{"formula": "rambergite (MnS)", "case": "at 300 K", "xc": "r²SCAN", "phonon frequency at 50% of cumulative κ_lat (grain size 100 nm) [cm^-1]": 65, "phonon frequency at 90% of cumulative κ_lat (grain size 100 nm) [cm^-1]": 123}
{"formula": "tetragonal SiSe2", "sg": "I-42d", "case": "at 600 K", "xc": "r²SCAN+rVV10", "phonon frequency at 50% of cumulative κ_lat (grain size 100 nm) [cm^-1]": 57, "phonon frequency at 90% of cumulative κ_lat (grain size 100 nm) [cm^-1]": 163}